DFT results

TiNi₂Sn (Fm-3m, No. 225) | MS2 | unit-cell volume (16 atoms) 220.5 Å³ | volume per atom 13.78 Å³
Bi₂In₂Te₃S₃ (Pm, No. 6) | SevenNet-l3i5+D3(BJ) (machine-learned potential) | unit cell volume 277.3 Å³ | number of atoms in the cell 10
BiInSe₂ (C2/m, No. 12) | r2SCAN+rVV10 | unit-cell volume 482.2 Å³ | number of atoms in the cell 16
GeSi₂O₆ (C222, No. 21) | PET-MAD-S 1.6 (machine-learned potential) | conventional cell volume (Z = 2) 261.3 Å³
BaRhAsO6 (P312) | SOGGA | cell volume V 126.8 Å³ | number of atoms in the cell 9 | volume per atom 14.09 Å³
CdBr₂ (Fm-3m, No. 225) | GGA-PBEsol | cell volume V 324.0 Å³ | number of atoms in the cell 12
TiTaSbO₆ (Cc, No. 9) | r2SCAN+U | unit cell volume (Z = 4) 443.9 Å³
InAl₂N₃ (P3m1, No. 156) | DFT-LDA | cell volume V (Z = 1) 70.61 Å³ | volume per atom 11.77 Å³